{"formula": "rhombohedral MoS2 (0001) grown on tetragonal BaTiO3 (100)", "xc": "r2SCAN+rVV10", "work of separation (WoS) [J m⁻²]": 0.530, "shortest interatomic distance across the interface [angstrom]": 2.83, "interface dipole potential step ΔV [eV]": -0.280}